Simulation summary

CaHfS6Sc2 (R3) by r²SCAN => highest polar longitudinal frequency 389 cm-1
Li2S2SeSi (Cmc2_1) by r²SCAN => energy above hull 1 meV/atom, cohesive energy 3.85 eV/atom, density 2.47 g/cm³
Eu2Co3O8 (C2/m) by HSE06 => sizes of the largest moments within atomic spheres (Eu) 5.84 μB, sizes of the largest moments within atomic spheres (Co) 0.95 μB
AsNb3Te3 (P6_3/m) by HSE06 => calculated band gap with spin-orbit coupling 0.00 eV
F6InK2Na (I4/m), on the lattice of Rb2NaInF6 by r²SCAN => lowest optical phonon at the zone centre (negative if imaginary) -39.96 cm⁻¹
O7Sn2Ti2Zn (C2/c) by r2SCAN+rVV10 => bulk over shear modulus 1.93, longitudinal sound speed 3.54 km/s, transverse sound speed 1.96 km/s, mean sound speed 2.19 km/s, Debye temperature 260 K, minimum lattice thermal conductivity 0.66 W/(m K)
bixbyite In2O3 (Ia-3), interstitial P, in the growth that favours it most by r2SCAN with HSE06 band edges (remark: further charges may be stable) => formation energy with Fermi level at valence band top (charge +5) -7.48 eV, formation energy with Fermi level at valence band top (charge +4) -5.40 eV, formation energy with Fermi level at valence band top (charge +3) -3.50 eV, formation energy with Fermi level at valence band top (charge 0) 3.93 eV
BiLiRhSc (F-43m) by r²SCAN => net moment 0.00 μB/atom